DFT results

1. Ta4Mn3 (I4/mmm): r2SCAN density 14.30 g/cm^3, average distance from each atom to its closest neighbor 2.641 Å, a-axis length 3.068 Å, unit-cell edge length c 21.93 Å, average distance from the Mn site to its 8 nearest neighbors 2.646 Å
2. a-Ge–As–Se (21 at.% Ge, 18 at.% As and 61 at.% Se): r²SCAN+rVV10 (remark: a learned potential made the glass) density 4.226 g/cm^3, Young's modulus E 14.912 GPa, mean coordination number ⟨r⟩ 2.593, average bond distance 2.402 Å, per-atom formation energy -0.135 eV atom⁻¹
3. cobalt molybdenum fluoride (CoMoF7) (P21): r²SCAN+U+rVV10 density 4.27 g/cm^3, formation energy with respect to competing phases 60 meV atom⁻¹
4. hexagonal NiSb: r²SCAN+rVV10 density 8.85 g/cm^3, cohesive energy 4.13 eV atom⁻¹, total density of states (TDOS) at EF 0.417 per eV per atom [experiment: density = 8.23 g/cm³ (hexagonal)]
5. ClCuP (C2/m): r²SCAN+rVV10 density 3.34 g/cm^3, cohesive energy 3.42 eV atom⁻¹, total density of states (TDOS) at EF 0.288 per eV per atom
6. lanthanum molybdenum oxide (La3MoO6) (P1): r2SCAN density 6.02 g/cm^3, formation energy with respect to competing phases 45 meV atom⁻¹, cohesive energy 6.70 eV atom⁻¹
7. Ge2O7Sr3 (I4/mmm): r2SCAN density 5.93 g/cm^3, formation energy with respect to competing phases 76 meV atom⁻¹, cohesive energy 5.33 eV atom⁻¹
8. holmium scandium osmium boride (Ho2ScOs7B2) (R3m): r2SCAN density 15.67 g/cm^3, formation energy with respect to competing phases 113 meV atom⁻¹, total density of states (TDOS) at EF 0.77 per eV per atom